We ran r2SCAN+rVV10 on Ho₂Te₅O₁₃ (space group #2) and found that its formation energy from the elements is -1.93 eV atom⁻¹.

We ran r2SCAN+rVV10 on KSr₂NpBr₈ (space group #10) and found that its hole eff. mass (17° from a) is 11 mₑ and its valence-band hole effective mass at an angle of 17° to the reciprocal axis c* is 34 mₑ.

When LaSc3Se6 (space group P21/m) is calculated with r²SCAN, the E_hull is 36 meV/atom, the E_coh is 5.16 eV atom⁻¹ and the mass density is 5.11 g/cc.

When Co2Fe3Sn(PO4)6 (space group P1) is calculated with r2SCAN+U, the plasma energy ħω_p is 0.34 eV, the root-mean-square Fermi velocity is 0.49 ×10⁵ m/s, the resistivity–mean free path product (ρλ) is 233 ×10⁻¹⁶ Ω m², the smallest principal plasma frequency is 0.18 eV, the largest intraband plasma frequency is 0.46 eV and the product of resistivity and electron mean free path along the most favourable axis is 135 ×10⁻¹⁶ Ω m².